| Crystal | Space group | Method | Result |
|---|---|---|---|
| BaTaNO2 | P4mm | SevenNet-0+D3(BJ) (machine-learned potential) | unit-cell volume (Z = 1) 70.55 Å³; volume per atom 14.11 Å³ |
| NbW4Mo5 | P4/mmm | GAM | unit-cell volume 160.1 Å³; number of formula units Z 1 |